DFT results

At the MACE-MPA-0 (machine-learned potential) level, Cd2TeS in Cm shows a conventional cell volume of 744.2 Å³ and a number of formula units Z of 6.